alpha-quartz germanium dioxide, Y–vacancy defect pair (Y$_{\mathrm{Ge}}$–V$_{\mathrm{O}}$); HSE06 (remark: the host may rearrange around Y_Ge–v_O(-1)); metastable acceptor level (0/-) above E$_v$ 3.59 eV; metastable acceptor level (0/-) below E$_c$ 1.88 eV
amorphous Sc2O3, Yb on Sc's site, mean over sites; HSE06 (remark: this method missed its lab check; a learned potential made the glass); -1 → 0 charge transition level above the valence band top, atoms fixed in the relaxed structure of charge state -1 3.57 eV; unrelaxed charge transition level, energy below E$_{CBM}$, -1 → 0 in the -1 geometry 1.92 eV
MoPd (Pmma, #51); rMS-RPBEl; atomic volume 14.9 Å3/atom
SrCuSbOSe2 (P21/m), La on Sr's site; HSE06; transition level (+/-) above E$_v$ 1.46 eV; transition level (+/-) below E$_c$ 0.41 eV
Ti$_6$CoS$_2$ (P$\bar{6}$2m, #189); SevenNet-l3i5 (machine-learned potential); bulk modulus B$_0$ 140 GPa
K$_2$NaPuF$_6$ (P2$_1$/c, #14); r²SCAN+U; μ$_{0M}$ 0.34 T
Ti3Fe2Zn (P4/mmm), at 2.5 GPa; HSEsol (remark: without LO-TO splitting); highest-frequency Γ mode without LO–TO splitting 385 cm-1
NiCu$_5$Zn$_4$ (P4/mmm, #123); r2SCAN; bulk resistivity times mean free path along the axis where the product is largest 9.46 ×10⁻¹⁶ Ω m²; spin polarization of the current 15 %
BaGeTeO6 (P312), Cr on Te's site; r²SCAN with HSE06 band edges; unpaired electron count at charge +2 0.00; unpaired electron count at charge +1 1; unpaired electron count at charge 0 0.00; unpaired electron count at charge -1 1; unpaired electron count at charge -2 2; unpaired electron count at charge -4 2
Y3IrRhPtZn3 (P3), Co substituting for Rh, 1 in 6; r2SCAN; ΔE$_{sub}$ 1.75 eV
C$_{12}$H$_{16}$Cl$_2$N$_2$O (P$\bar{1}$, #2); r²SCAN+rVV10; computed band gap E$_g$ 2.47 eV
La2Pd5Zn (I4mm); r2SCAN; reflectance (λ = 450 nm) 41 %; reflectance (λ = 550 nm) 46 %; reflectance (λ = 633 nm) 50 %; reflectance (λ = 650 nm) 51 %